When MoNbN (space group P3m1) is calculated with GGA-PBEsol, the cell volume (3 atoms) is 38.16 Å³ and the volume per atom is 12.72 Å³. We ran PET-OMat-S (machine-learned potential) on Nb<sub>4</sub>HfN<sub>5</sub> (space group #12) and found that its cell volume (20 atoms) is 224.9 Å³ and its volume per atom is 11.24 Å³. We ran GGA-PBEsol on diamond-cubic Ge (space group #227) and found that its cell volume is 182.5 Å³, its number of atoms in the cell is 8 and its volume per atom is 22.82 Å³. We ran r2SCAN+D4 on TmOBr (space group #129) and found that its cell volume is 118.6 Å³, its number of formula units Z is 2 and its volume per atom is 19.77 Å³. When L12 Pd3Fe (space group Pm-3m) is calculated with GGA-PBE, the cell volume is 58.78 Å³ and the number of formula units Z is 1. When full-Heusler SnNi<sub>2</sub>Ti is calculated with DFT-LDA, the cell volume (Z = 4) is 214.1 Å³ and the volume per atom is 13.38 Å³. When SrCN<sub>2</sub> (space group #166) is calculated with PET-OMat-S (machine-learned potential), the cell volume (hexagonal axes, 12 atoms) is 126.3 Å³. When AlCoGe (space group #129) is calculated with GGA-PBEsol, the cell volume is 83.07 Å³ and the number of formula units Z is 2. We ran DFT-LDA on Nb<sub>2</sub>Cr<sub>2</sub>C<sub>3</sub>Si (space group #156) and found that its cell volume (Z = 2) is 170.2 Å³. When Hf2ZrNiSi4 (space group Pm) is calculated with PET-OMat-S (machine-learned potential), the cell volume is 130.4 Å³, the number of formula units Z is 1 and the volume per atom is 16.30 Å³. When epsilon-HfH2 (space group I4/mmm) is calculated with r²SCAN, the cell volume (Z = 2) is 51.72 Å³. When In<sub>5</sub>PtY<sub>3</sub> (space group #189) is calculated with GGA-PBEsol, the cell volume is 209.8 Å³ and the number of atoms in the cell is 9. When Zn<sub>3</sub>SrRb<sub>2</sub>F<sub>12</sub> (space group #166) is calculated with r²SCAN, the cell volume (hexagonal axes) is 815.9 Å³, the number of atoms in the cell is 54 and the volume per atom is 15.11 Å³. We ran r²SCAN on CuMgScSe3 (space group Cmcm) and found that its cell volume (Z = 4) is 485.5 Å³ and its volume per atom is 20.23 Å³. When Mo<sub>2</sub>N (space group #136) is calculated with GGA-PBEsol, the cell volume is 72.85 Å³ and the number of atoms in the cell is 6. When CoY<sub>3</sub>C<sub>4</sub> (space group #12) is calculated with HSE, the cell volume is 229.1 Å³ and the number of formula units Z is 2.